Q: What does r2SCAN+rVV10 give for hexagonal AsK7STe (#186)?
A: The total magnetic moment is 0.00 μB per formula unit.

Q: What does PBEsol+SOC give for tetragonal Fe4Pd5 (#139)?
A: The magnetic moment is 13.00 μB per formula unit.

Q: What does DFT-LDA give for cubic Mn3Pb (#221) (remark: not the ground state)?
A: The magnetic moment is 10.08 μB/formula unit.

Task: estimate the r2SCAN+rVV10 result for monoclinic Nb7Se12 (#12).
Answer: net moment per formula unit 0.00 μB

Q: What does r2SCAN meta-GGA give for Ta2SiTe4 (P21/c)?
A: The total magnetic moment is 0.00 μB per formula unit.

Task: estimate the AM05+SOC result for TiNiSi-type CoMnSi.
Answer: magnetic moment 3.26 μB/formula unit

Q: What does r2SCAN meta-GGA give for Al2S3 (I41/amd)?
A: The magnetic moment is 0.00 μB/formula unit.

Q: What does r2SCAN meta-GGA give for Dy2Ru2GaSi3 (Amm2) (remark: 4f moments left out)?
A: The total magnetic moment per formula unit is 0.00 Bohr magnetons.

Q: What does DFT-LDA give for L10 NiFe (P4/mmm)?
A: The magnetic moment per formula unit is 2.91 μB.

Task: estimate the r2SCAN meta-GGA result for monoclinic Cu4Fe3GaS8 (#5) (remark: not the ground state).
Answer: total magnetic moment 13.10 μB/formula unit

Task: estimate the r2SCAN+rVV10 result for orthorhombic CoCs2Pd2Se4 (#69).
Answer: total magnetic moment per formula unit 0.00 Bohr magnetons

Task: estimate the DFT-LDA result for trigonal Fe2Mn (#164) (remark: not the ground state).
Answer: magnetic moment 0.00 μB per formula unit

Task: estimate the r2SCAN meta-GGA result for tetragonal BOSbV (#129) (remark: another spin order may be lower).
Answer: net magnetic moment 2.80 μB/formula unit

Q: What does r2SCAN+rVV10 give for orthorhombic I4SrZn (#23)?
A: The magnetic moment is 0.00 μB/formula unit.

Q: What does r2SCAN+U give for orthorhombic Mn7O16Si (#65)?
A: The net moment is 3.00 μB/formula unit.

Task: estimate the r2SCAN meta-GGA result for hexagonal Al3IrZr2 (#194).
Answer: total magnetic moment per formula unit 1.42 μB